Computed values

When Ni<sub>3</sub>Cr<sub>4</sub>NbO<sub>12</sub> (space group No. 146) is calculated with r²SCAN+U, the V/N is 10 Å3/atom. We ran r²SCAN+U on SrCrO(AsO4) (space group C2/c) and found that its V/N is 13 Å3/atom.